Computed values

DFT-r2SCAN predicts that CrB-type YGe has a ΔHf of -1.0 eV per atom.
DFT-r2SCAN predicts that Ca3Au2In4 (C2/m) has a ΔHf of -0.7 eV per atom.
AM05 predicts that orthorhombic Sn2In2AgLiSe8 (Imm2, #44) (remark: doubtful: it includes the strain energy of another functional's geometry) has a ΔHf of -0.5 eV per atom.
DFT-PBEsol gives rhombohedral LiH3N3C3O3Cl (R3m, #160) a ΔHf of -0.9 eV per atom.
DFT-r2SCAN predicts that rhombohedral PtY6O12 (R-3, #148) has a ΔHf of -3.1 eV per atom.
RPA@r²SCAN predicts that trigonal InB3N3Sb (P3m1, #156) (remark: doubtful: it includes the strain energy of another functional's geometry) has a ΔHf of -0.4 eV per atom.
r²SCAN+rVV10 gives K4CuP2S8 (P-1) a ΔHf of -0.9 eV per atom.
r²SCAN+rVV10 gives GeSc2Te4 (R3m) a ΔHf of -1.0 eV per atom.
DFT-r2SCAN predicts that trigonal HfLiCsF6 (P-31c, #163) has a ΔHf of -3.7 eV per atom.
r²SCAN+rVV10 predicts that monoclinic Sn2Ti2ZrS10 (C2/m, #12) (remark: doubtful: it includes the strain energy of another functional's geometry) has a ΔHf of -1.2 eV per atom.
DFT-r2SCAN predicts that CaPtBi (F-43m) has a ΔHf of -0.8 eV per atom.
DFT-r2SCAN gives orthorhombic ZnCdS2 (Pmn21, #31) a ΔHf of -0.9 eV per atom.
SevenNet-l3i5 (machine-learned potential) predicts that tetragonal In8RhLa2 (P4/mmm, #123) has a ΔHf of -0.5 eV per atom.
DFT-HSE06 gives Lu5SbBi4 (I4/m) (remark: doubtful: it includes the strain energy of another functional's geometry) a ΔHf of -1.0 eV per atom.
r²SCAN+rVV10 predicts that rhombohedral ErNaTe2 (R-3m, #166) has a ΔHf of -1.6 eV per atom.
DFT-r2SCAN predicts that Fe3Pd5 (Cmmm) has a ΔHf of -0.1 eV per atom.
r²SCAN+D3(BJ)-ATM gives La2Hf2O7 (C2/m) a ΔHf of -3.7 eV per atom.
DFT-r2SCAN predicts that hexagonal Co3Ge2Sb (P6/mmm, #191) has a ΔHf of 0.0 eV per atom.
r²SCAN+U predicts that Na4CrO4 (P-1) has a ΔHf of -1.9 eV per atom.
r²SCAN+U predicts that monoclinic IrRh2CoO8 (P2/m, #10) has a ΔHf of -1.0 eV per atom.
rVV10 predicts that rhombohedral AgCaSeBr (R-3m, #166) has a ΔHf of -1.4 eV per atom.
DFT-HSE06 gives CsKMgPb (P21/m) (remark: doubtful: it includes the strain energy of another functional's geometry) a ΔHf of -0.2 eV per atom.
DFT-r2SCAN predicts that orthorhombic Lu2BaTe4 (Pnma, #62) has a ΔHf of -1.8 eV per atom.
DFT-r2SCAN gives tetragonal Ga2AuRhSr (P4/nmm, #129) a ΔHf of -0.7 eV per atom.